{"formula": "tetragonal Ba2Pt3CuSn4", "sg": "P-4m2", "case": "recoil-free γ-ray resonance absorption by tin-119", "xc": "r²SCAN", "mean IS (vs. CaSnO3 or SnO2) [mm/s]": 1.84}
{"formula": "orthorhombic Ba3Rh2Sn2", "sg": "Pbcm", "case": "recoil-free γ-ray resonance absorption by tin-119", "xc": "r²SCAN", "mean IS (vs. CaSnO3 or SnO2) [mm/s]": 1.89}